DFT results

When UPd2Al3 (space group P6/mmm) is calculated with r²SCAN, the color coordinate L* is 77, the redness (a*) is -1, the CIELAB yellow-blue coordinate b* is 11 and the metric chroma C*_ab is 11.

When BaLa2Pt9 (space group R-3m) is calculated with r²SCAN, the color coordinate L* is 80, the redness (a*) is 0.00, the CIELAB yellow-blue coordinate b* is 4 and the metric chroma C*_ab is 4.

When Ni4AuAl5 (space group P4/mmm) is calculated with r²SCAN, the color coordinate L* is 76, the redness (a*) is 1, the CIELAB yellow-blue coordinate b* is -3 and the metric chroma C*_ab is 3.

When YbZnGaAl2 (space group I4mm) is calculated with r²SCAN, the color coordinate L* is 79, the redness (a*) is -2, the CIELAB yellow-blue coordinate b* is -4 and the metric chroma C*_ab is 5.

We ran r²SCAN on Fe2TaGe (space group Fm-3m) and found that its color coordinate L* is 75, its redness (a*) is 1, its CIELAB yellow-blue coordinate b* is 2 and its metric chroma C*_ab is 2.

When Nb3GeC (space group Cmcm) is calculated with r²SCAN, the color coordinate L* is 78, the redness (a*) is 1, the CIELAB yellow-blue coordinate b* is 4 and the metric chroma C*_ab is 4.

We ran r²SCAN on PbTaS2 (space group P6_3/mmc) and found that its color coordinate L* is 67, its redness (a*) is 0.00, its CIELAB yellow-blue coordinate b* is -1 and its metric chroma C*_ab is 1.

We ran r²SCAN on Sr2IrInC (space group P4/mmm) and found that its color coordinate L* is 81, its redness (a*) is -2, its CIELAB yellow-blue coordinate b* is 15 and its metric chroma C*_ab is 15.

We ran r²SCAN on Zr5Co2Rh (space group I4/mcm) and found that its color coordinate L* is 81, its redness (a*) is 0.00, its CIELAB yellow-blue coordinate b* is 3 and its metric chroma C*_ab is 3.

When Ta2VRh9 (space group P4/mmm) is calculated with r²SCAN, the color coordinate L* is 85, the redness (a*) is 0.00, the CIELAB yellow-blue coordinate b* is 1 and the metric chroma C*_ab is 1.

When Ag3Te2 (space group Ibam) is calculated with r²SCAN, the color coordinate L* is 61, the redness (a*) is -5, the CIELAB yellow-blue coordinate b* is -13 and the metric chroma C*_ab is 13.

When La2NiIr (space group Amm2) is calculated with r²SCAN, the color coordinate L* is 81, the redness (a*) is -1, the CIELAB yellow-blue coordinate b* is 3 and the metric chroma C*_ab is 3.

When MgZn2Ga (space group P4/mmm) is calculated with r²SCAN, the color coordinate L* is 94, the redness (a*) is -1, the CIELAB yellow-blue coordinate b* is -1 and the metric chroma C*_ab is 1.

When YbCo6Ge6 (space group P6/mmm) is calculated with r²SCAN, the color coordinate L* is 74, the redness (a*) is 1, the CIELAB yellow-blue coordinate b* is 2 and the metric chroma C*_ab is 2.

We ran r²SCAN on ScMgCuGa (space group F-43m) and found that its color coordinate L* is 72, its redness (a*) is 4, its CIELAB yellow-blue coordinate b* is 3 and its metric chroma C*_ab is 5.

We ran r²SCAN on Pt5Cu (space group Cmmm) and found that its color coordinate L* is 89, its redness (a*) is 0.00, its CIELAB yellow-blue coordinate b* is 4 and its metric chroma C*_ab is 4.